We ran r2SCAN meta-GGA on Cs₂SiS₃ (No. 12) and found that its volume of the unit cell is 810.5 Å³ and its number of formula units Z is 4.